{"compound": "Pt₅AlSi", "space_group": "P4/mmm, No. 123", "method": "MS-PBEl", "conventional cell volume [Å³]": 103.8, "number of formula units Z": 1}
{"compound": "Ni₃Bi₂As₂", "space_group": "P3̄m1, No. 164", "method": "r²SCAN", "cell volume [Å³]": 132.4, "number of atoms in the cell": 7, "volume per atom [Å³]": 18.92}
{"compound": "CaAlAs", "space_group": "I4/mmm, No. 139", "method": "GGA-PBEsol", "cell volume [Å³]": 250.4, "number of formula units Z": 4, "volume per atom [Å³]": 20.86}
{"compound": "Bi₄SSeTe₄", "space_group": "C2/m, No. 12", "method": "MACE-MPA-0+D3(BJ) (machine-learned potential)", "unit cell volume [Å³]": 630.1, "number of formula units Z": 2, "volume per atom [Å³]": 31.50}
{"compound": "CrMnAs2", "space_group": "Pmn21", "method": "HSE06", "remark": "doubtful: it relaxed to a cell whose proportions differ from the given one's by over 8%", "unit-cell volume (Z = 2) [Å³]": 141.8, "volume per atom [Å³]": 17.73}
{"compound": "TaVSb₂O₁₀", "space_group": "Cm, No. 8", "method": "GGA-PBEsol", "conventional cell volume [Å³]": 370.7, "number of formula units Z": 2, "volume per atom [Å³]": 13.24}
{"compound": "moganite (SiO₂)", "method": "BKS (force field)", "remark": "doubtful", "unit-cell volume [Å³]": 436.3, "number of atoms in the cell": 36}
{"compound": "Sc₄BiS₃", "space_group": "Pmmm, No. 47", "method": "PET-OMat-S (machine-learned potential)", "volume of the unit cell (8 atoms) [Å³]": 162.4}